DFT results

At the DFT (r2SCAN) level, CaYCuTeS2 (Cmcm) (at 300 K) shows a frequency below which heat is carried in 100 nm grains (50%) of 53 cm-1 and a frequency below which heat is carried in 100 nm grains (90%) of 141 cm-1.

At the r²SCAN+rVV10 level, GaAlSe3 (Cc) (at 300 K) shows a frequency below which heat is carried in 100 nm grains (50%) of 49 cm-1 and a frequency below which heat is carried in 100 nm grains (90%) of 102 cm-1.

At the r²SCAN+rVV10 level, Ba2Ca2SbAsO (I4mm) (at 300 K) shows a frequency below which heat is carried in 100 nm grains (50%) of 65 cm-1 and a frequency below which heat is carried in 100 nm grains (90%) of 217 cm-1.

At the r²SCAN+rVV10 level, AgKTe (P6₃/mmc) (at T = 300 K) shows a frequency below which heat is carried in 100 nm grains (50%) of 37 cm-1 and a frequency below which heat is carried in 100 nm grains (90%) of 83 cm-1.

At the r²SCAN+rVV10 level, GaGeAsSe (P3m1) (at T = 300 K) shows a frequency below which heat is carried in 100 nm grains (50%) of 70 cm-1 and a frequency below which heat is carried in 100 nm grains (90%) of 119 cm-1.

At the r²SCAN+rVV10 level, MnPtSe4 (C2/m) (at 300 K) shows a frequency below which heat is carried in 100 nm grains (50%) of 64 cm-1 and a frequency below which heat is carried in 100 nm grains (90%) of 118 cm-1.

According to DFT (r2SCAN), Sc₂SrSi₃O₁₀ (P2₁/m) (at T = 300 K) has a frequency below which heat is carried in 100 nm grains (50%) of 84 cm-1 and a frequency below which heat is carried in 100 nm grains (90%) of 306 cm-1.

According to DFT (r2SCAN), cubic SrF2 (Fm-3m) (at 300 K) has a frequency below which heat is carried in 100 nm grains (50%) of 108 cm-1 and a frequency below which heat is carried in 100 nm grains (90%) of 237 cm-1.

According to DFT (r2SCAN), Ca₄GeP₄ (P4₂/nmc) (at T = 300 K) has a frequency below which heat is carried in 100 nm grains (50%) of 68 cm-1 and a frequency below which heat is carried in 100 nm grains (90%) of 172 cm-1.

At the r²SCAN+U level, Al₄Mn₂Si₅O₁₈ (Cccm) (at T = 600 K) shows a frequency below which heat is carried in 100 nm grains (50%) of 66 cm-1 and a frequency below which heat is carried in 100 nm grains (90%) of 351 cm-1.

According to DFT (r2SCAN), GdRuO4 (P-1) (at 600 K) has a frequency below which heat is carried in 100 nm grains (50%) of 63 cm-1 and a frequency below which heat is carried in 100 nm grains (90%) of 283 cm-1.

According to r²SCAN+U, Mn3(PO4)2 (P21/c) (at 300 K) has a frequency below which heat is carried in 100 nm grains (50%) of 72 cm-1 and a frequency below which heat is carried in 100 nm grains (90%) of 252 cm-1.

According to r²SCAN+rVV10, CdBr₂ (R3̄m) (at T = 300 K) has a frequency below which heat is carried in 100 nm grains (50%) of 41 cm-1 and a frequency below which heat is carried in 100 nm grains (90%) of 91 cm-1.

According to DFT (r2SCAN), Mg₅CaS₆ (C2/m) (at T = 300 K) has a frequency below which heat is carried in 100 nm grains (50%) of 119 cm-1 and a frequency below which heat is carried in 100 nm grains (90%) of 251 cm-1.

According to r²SCAN+rVV10, Fe₂Ba₄S₄I₅ (I4/m) (at T = 600 K) has a frequency below which heat is carried in 100 nm grains (50%) of 40 cm-1 and a frequency below which heat is carried in 100 nm grains (90%) of 181 cm-1.

At the r²SCAN+rVV10 level, MgSb₂Se₄ (C2/m) (at T = 600 K) shows a frequency below which heat is carried in 100 nm grains (50%) of 35 cm-1 and a frequency below which heat is carried in 100 nm grains (90%) of 113 cm-1.

According to r²SCAN+rVV10, Bi₃Ba₅F (I4/mcm) (at T = 300 K) has a frequency below which heat is carried in 100 nm grains (50%) of 30 cm-1 and a frequency below which heat is carried in 100 nm grains (90%) of 84 cm-1.

At the r²SCAN+rVV10 level, Mg₂BaSb₂ (P3̄m1) (at T = 600 K) shows a frequency below which heat is carried in 100 nm grains (50%) of 60 cm-1 and a frequency below which heat is carried in 100 nm grains (90%) of 95 cm-1.

According to DFT (r2SCAN), Cu2GaAlSe2S2 (C2) (at 300 K) has a frequency below which heat is carried in 100 nm grains (50%) of 48 cm-1 and a frequency below which heat is carried in 100 nm grains (90%) of 96 cm-1.

According to DFT (r2SCAN), Y₆TeO₁₂ (R3̄) (at T = 300 K) has a frequency below which heat is carried in 100 nm grains (50%) of 84 cm-1 and a frequency below which heat is carried in 100 nm grains (90%) of 205 cm-1.

At the DFT (r2SCAN) level, NbCa₂O₃N (Cmc2₁) (at T = 300 K) shows a frequency below which heat is carried in 100 nm grains (50%) of 92 cm-1 and a frequency below which heat is carried in 100 nm grains (90%) of 280 cm-1.